DFT results

At the r2SCAN+rVV10 level, CdIn₄P₄Se (space group R3m, rhombohedral) shows an electron DOS mass mde of 0.080 m0, a CB effective density of states at room temperature of 5.7e+17 cm⁻³, an energy distance from the lowest conduction band to the next of 0.62 eV, a hole effective mass mp* of 0.70 m0, a hole DOS effective mass of 1.4 m0 and a Nv at room temperature of 4.1e+19 cm⁻³.

At the r²SCAN level, GaN(101̄0) covered by V₃Rh shows an interfacial energy of 1.76 J/m^2.

At the r²SCAN level, ScAlWO₆ (space group P3̄1c, trigonal) shows an atomic volume of 11 Å^3/atom.

According to r2SCAN+D3(BJ), a 2D sheet of 1T-NbTe₂ (space group P3̄m1, trigonal) (1L) has a cleaving energy of 0.5 J/m^2.

According to r2SCAN+rVV10, BaBi2Te4 (space group Cmcm) has a stiffness coefficient c11 of 69.9 GPa, a stiffness coefficient c12 of 32.4 GPa, a stiffness coefficient c13 of 25.9 GPa, a stiffness coefficient c22 of 52.2 GPa, a stiffness coefficient c23 of 35.3 GPa and a stiffness coefficient c33 of 56.8 GPa.

According to r2SCAN+rVV10, HoGaBr₆ (space group P1̄, triclinic) has a formation energy of -1.5 eV/atom.

At the r²SCAN level, α-CeC₂ shows a Ce spin magnetic moment ms of 0.77 μ_B. Experimentally, it has an ordered moment of 1.74 μB (tetragonal, for Ce, 4.2 K).

According to r2SCAN+rVV10, Nb₂Te₃ (space group C2/m, monoclinic) (T/K = 300) has a median group velocity of heat-carrying phonons along the direction of highest thermal conductivity of 1.6 km s⁻¹ and a median relaxation time of heat-carrying phonons along the highest-κ direction of 7.9 ps.

At the HSE level, La₃Si₆N₁₁ (space group P4bm, tetragonal) shows a theoretical Eg of 4.3 eV.

At the r²SCAN level, TiRh₅Zn₂ (space group I4/mmm, tetragonal) shows an unscreened Drude ħω_p of 4.04 eV, a smallest principal Drude plasma energy ħω_p of 3.60 eV, a lowest plasmon energy ħω_pl of 21.52 eV, a Q_LSP (−ε′/ε″) at 633 nm of 0.10, a solar absorptance of an opaque sample of 33 % and a light transmittance τv of a 10 nm layer of 10 %.

At the r²SCAN level, CuMgSi₂O₆ (space group C2/c, monoclinic) shows a theoretical min. direct gap of 1.14 eV.

According to r²SCAN, LaRhCuZn (space group R3m, rhombohedral) (remark: metallic, and in good metals electrons carry most of the heat) has a bulk/shear modulus ratio of 3.11, a longitudinal speed of sound of 3.88 km s⁻¹, a S-wave velocity VS of 1.84 km s⁻¹, an average acoustic velocity of 2.07 km s⁻¹, a characteristic Debye temperature Θ of 229 K and a theoretical minimum κL of 0.58 W/m·K.

According to r2SCAN+rVV10, C9H15NO7 (space group Cc) has an electron effective mass at 13° from the normal to the ab plane of 1.8 m0, an effective mass mn* for electrons 13° away from the a axis of 3.6 m0 and a me* along b of 17 m0.

According to GGA-PBEsol, CdScInO₄ (space group Imma, orthorhombic) (remark: doubtful) has an orientationally averaged effective hole mass (harmonic average) of 2.543 m0.

At the r2SCAN+rVV10 level, PbSnTe₂ (space group P4/mmm, tetragonal) shows a bulk/shear modulus ratio of 1.55, a longitudinal speed of sound of 3.41 km s⁻¹, a S-wave velocity VS of 2.01 km s⁻¹, an average acoustic velocity of 2.22 km s⁻¹, a characteristic Debye temperature Θ of 206 K and a theoretical minimum κL of 0.40 W/m·K. Experiment gives Pb0.50Sn0.50Te (alloy, NaCl type, Fm-3m) a Debye temperature of 181.7 K (6.8e+19 carriers per cm³, from elastic constants).

According to r²SCAN, LiNdP4O12 (space group C2/c) (remark: 4f levels left out) has a band gap pressure coefficient of 70.1 meV/GPa, a theoretical slope of Eg versus the natural logarithm of volume of -4.01 eV, a theoretical dE_g^dir/d ln V of -3.92 eV and a modulus of hydrostatic compression of 57.2 GPa.

At the r2SCAN+rVV10 and r2SCAN level, SrCaZnSbAs (space group Cmc2₁, orthorhombic) shows a stiffness coefficient c44 of 18.7 GPa, a stiffness coefficient c55 of 35.6 GPa and a stiffness coefficient c66 of 42.0 GPa.

According to G0W0@r2SCAN, russellite Bi₂WO₆ (based on the r2SCAN crystal structure) has a theoretical Eg of 3.7 eV.

At the r²SCAN level, WNi₉Al₂ (space group P4/mmm, tetragonal) shows a volume-normalized absorption cross section of a small nanosphere in water (400–700 nm) of 11 μm²/μm³ and a volume-normalized absorption cross section of a small nanosphere in water (700–1350 nm) of 2.6 μm²/μm³.

According to r²SCAN, AuCu₂In (space group I4̄m2, tetragonal) has a formation energy of -0.1 eV/atom.

According to r²SCAN, In₂TeSe (space group P6̄m2, hexagonal) has a theoretical min. direct gap of 0.46 eV.

At the r²SCAN level, hexagonal ReB₂ shows an interband ε2 at 3 eV of 15 and an interband ε2 at 5 eV of 15.

According to r2SCAN+U, LaNiF5 (space group C2/c) has an occupation n_5d per La atom of 0.9, a centroid of the occupied La 5d PDOS (E_VBM = 0) of -3.21 eV, an occupation n_4f per La atom of 0.2, a centroid of the occupied La 4f PDOS (E_VBM = 0) of -2.46 eV, an occupation n_3d per Ni atom of 8.1 and a centroid of the occupied Ni 3d PDOS (E_VBM = 0) of -1.42 eV.

According to HSE06+SOC, p-type transport in BaMg(SeO₄)₂ (space group R3̄, rhombohedral) (remark: The holes are so heavy that they may hop rather than move in bands, which the calculation assumes) has a thermoelectric power at 900 K and a carrier density of 1e+18 cm⁻³ of 886 μV K⁻¹, a thermoelectric power at 900 K and a carrier density of 1e+19 cm⁻³ of 688 μV K⁻¹, a thermoelectric power at 900 K and a carrier density of 1e+20 cm⁻³ of 490 μV K⁻¹ and a thermoelectric power at 900 K and a carrier density of 1e+21 cm⁻³ of 293 μV K⁻¹.

According to r²SCAN, an isolated As solute atom in Pd (remark: it replaces Pd) has a solution energy relative to the elemental solute of -0.96 eV, a solution enthalpy at the solid solubility limit of 0.68 eV and a solute-induced volume change of -0.6 Å³ per solute atom.

According to r²SCAN, CuAlHfS₄ (space group Imma, orthorhombic) has an energy above the convex hull of 40 meV atom⁻¹, a cohesive energy Ec of 4.95 eV/atom, a crystal density of 5.01 g cm⁻³ and a heat of formation with spin-orbit effects included of -1.287 eV/atom.

According to MACE-MPA-0 (machine-learned potential), Ir2Ni (space group P-3m1) (-2% uniaxial strain along [11-20]) has a lowest zone-centre optic mode frequency (negative when imaginary) of 88.69 cm^-1.

At the r2SCAN+rVV10 with HSE06 band edges level, ML InSe on a Ga(010) electrode (remark: this method failed a lab check: a barrier's change between two contacts, against spectra) shows a barrier height ΦBn of 0.280 eV and a barrier height ΦBp of 2.13 eV.

At the GGA-PBEsol level, Sc2AsN (space group P4/mmm) shows a lowest zone-centre optic mode frequency (negative when imaginary) of -211.9 cm^-1.

At the TM level, Sr3Ga3Ge2TaO14 (space group P321) shows a conduction-band effective mass of 0.41 m0.

According to r²SCAN, SrRh₃Cu₂ (space group P6/mmm, hexagonal) has an interband ε2 at 3 eV of 10 and an interband ε2 at 5 eV of 5.3.

According to LDA, CrFe₃S₄ (space group P4̄3m, cubic) has a magnetic moment per atom of 0.1 Bohr magnetons per atom.